| Formula | Space group | Method | Minimum P–Se interatomic distance [Å] | Minimum Na–Se interatomic distance [Å] |
|---|---|---|---|---|
| NaPSe4 | Ama2, no. 40 | r2SCAN+rVV10 | 2.16 | 2.82 |